DFT results

When Li₂MgHgF₈ (space group Cmmm) is calculated with r2SCAN, the unit cell volume is 276.7 Å³ and the number of formula units Z is 2.
We ran WC on B2AsP (space group P-4m2) and found that its unit cell volume (Z = 1) is 50.20 Å³.
When Rb2PbCdI6 (space group P4/mmm) is calculated with PET-MAD-S 1.6 (machine-learned potential), the unit cell volume is 466.1 Å³, the number of atoms in the cell is 10 and the volume per atom is 46.61 Å³.
We ran r2SCAN on BaLi₄GeSi₂ (space group P4/mmm) and found that its unit cell volume is 176.8 Å³ and its number of atoms in the cell is 8.
We ran MACE-MPA-0 (machine-learned potential) on Ti₂Ta₃NbMn₆ (space group I4mm) and found that its unit cell volume is 336.6 Å³ and its number of atoms in the cell is 24.
We ran AM05 on BSb (space group P42/mnm) and found that its unit cell volume (Z = 4) is 151.3 Å³.
When PbP₆N₁₂H₄ (space group Fmm2) is calculated with r2SCAN, the unit cell volume (92 atoms) is 992.7 Å³ and the volume per atom is 10.79 Å³.
When WPt (space group P4/nmm) is calculated with HSEsol, the unit cell volume is 60.30 Å³ and the number of atoms in the cell is 4.
We ran CHGNet 0.3.0 (machine-learned potential) on rock salt germanium monotelluride and found that its unit cell volume (Z = 4) is 217.3 Å³.
When CsAg(NO₃)₂ (space group C2/m) is calculated with r2SCAN, the unit cell volume (40 atoms) is 628.4 Å³.
When Fe3O4(OH) (space group Cm) is calculated with r2SCAN, the unit cell volume is 197.3 Å³, the number of formula units Z is 2 and the volume per atom is 10.96 Å³.
When Au4SrAs2 (space group R-3m) is calculated with PBEsol, the unit cell volume (hexagonal axes, Z = 3) is 425.1 Å³.
When CdSnBr6 (space group R-3) is calculated with r2SCAN+rVV10, the unit cell volume (hexagonal axes, 24 atoms) is 697.7 Å³.
We ran HSE06 on cerium orthovanadate (CeVO₄) (space group I4₁/amd) and found that its unit cell volume (Z = 4) is 354.5 Å³.
When MnPdF5 (space group P-1) is calculated with r2SCAN, the unit cell volume (Z = 2) is 178.4 Å³.
We ran r2SCAN on calcium nitride fluoride (Ca₂NF) (space group R3̄m) and found that its unit cell volume (hexagonal axes) is 183.5 Å³ and its number of formula units Z is 3.
When LaAgGa2Al (space group I-4m2) is calculated with PET-OMat-S (machine-learned potential), the unit cell volume is 208.1 Å³, the number of formula units Z is 2 and the volume per atom is 20.81 Å³.
We ran r2SCAN on β-pyrochlore CsOs₂O₆ and found that its unit cell volume (72 atoms) is 1049 Å³ and its volume per atom is 14.57 Å³.
We ran HSE06 on Cu₈PdO₉ (space group C2/c) and found that its unit cell volume is 794.2 Å³ and its number of atoms in the cell is 72.
We ran HSE06 on NiAs-type titanium(II) selenide (space group P6₃/mmc) and found that its unit cell volume (Z = 2) is 66.61 Å³.
We ran r2SCAN on TiMoRuPt (space group Ama2) and found that its unit cell volume (Z = 4) is 241.1 Å³.
We ran revTPSS on TiPd (space group P4/nmm) and found that its unit cell volume (4 atoms) is 61.70 Å³ and its volume per atom is 15.42 Å³.
When W₂RuNi (space group I4/mmm) is calculated with r2SCAN, the unit cell volume is 111.3 Å³ and the number of atoms in the cell is 8.
We ran r2SCAN on Cd5Zn2Te7 (space group R3m) and found that its unit cell volume (hexagonal axes) is 1399 Å³ and its number of formula units Z is 3.
When KAg3HfTe4 (space group P-43m) is calculated with LDA, the unit cell volume is 294.9 Å³ and the number of formula units Z is 1.
When Cd₃MnFe₄Ga₄S₁₆ (space group P1) is calculated with HSE06, the unit cell volume (28 atoms) is 642.9 Å³.
We ran r2SCAN+rVV10 on chromium oxide bromide (CrOBr) (space group Pmmn) and found that its unit cell volume is 103.9 Å³ and its number of atoms in the cell is 6.
We ran r2SCAN+rVV10 on (AsI3)(PI3) (space group P3) and found that its unit cell volume is 319.6 Å³ and its number of formula units Z is 1.
When tungstic oxide (WO₃) (space group Cc) is calculated with PBEsol, the unit cell volume is 222.4 Å³, the number of formula units Z is 4 and the volume per atom is 13.90 Å³.
We ran r2SCAN on Co₃₉Ni₄₀ (space group I4/m) and found that its unit cell volume (Z = 2) is 1694 Å³.
When Zn(OH)₂·H₂O (space group Pna2₁) is calculated with r2SCAN+rVV10, the unit cell volume is 237.8 Å³, the number of formula units Z is 4 and the volume per atom is 7.430 Å³.
When InGaAl₂Te₆ (space group P2₁) is calculated with HSE06, the unit cell volume (20 atoms) is 755.2 Å³.